Calculated properties

At the GGA-PBEsol level, Cu₅Ca (No. 191) (at the lattice parameters of CaPd₅) (remark: doubtful) shows a c-axis ρ_e-ph at room temperature of 6.990 micro-ohm cm.